Computed values

YWN3 (R3c) was studied in r²SCAN, where its cohesive energy with spin-orbit coupling equals 6.38 eV/atom.